| Compound | Symmetry | Method | Cell volume V (Z = 1) [Å³] | Volume per atom [Å³] |
|---|---|---|---|---|
| MgSnCd2O4 | P4mm, #99 | r²SCAN+D3(BJ) | 112.0 | 14.00 |